DFT results

RbIF in I4/mmm, #139 by PET-MAD-S 1.6 (machine-learned potential) -> conventional cell volume (12 atoms) 363.2 Å³
Ca6N3Br2F in P-3m1, #164 by r²SCAN -> conventional cell volume 223.2 Å³, number of formula units Z 1